{"compound": "C26H32N4O8Zn", "space_group": "P-1", "system": "electrons", "method": "HSE06 with spin–orbit coupling", "highest power factor over relaxation time (300 K) [×10¹⁰ W/(m K² s)]": 7.2, "highest power factor over relaxation time (600 K) [×10¹⁰ W/(m K² s)]": 11, "highest power factor over relaxation time (900 K) [×10¹⁰ W/(m K² s)]": 11}
{"compound": "SnGeVO6", "space_group": "P42nm", "method": "r2SCAN+U", "net magnetic moment [μB per atom]": 0.00}